DFT results

At the hybrid DFT (HSE06) level, the Co-Pt-Ni compound Co$_2$Pt$_3$Ni$_4$ in C2/m shows a magnetic moment of 0.99 μB per atom.
At the DFT (r2SCAN) level, the Co-Pt-Ni compound Co$_2$PtNi$_3$ in P3m1 shows a magnetic moment of 1.03 μB per atom.